Computed values

According to PBEsol, Si: silicon with 1 B added and 2 Si removed, structure 7cc70e has a total energy change from the initial state of -2.93 eV.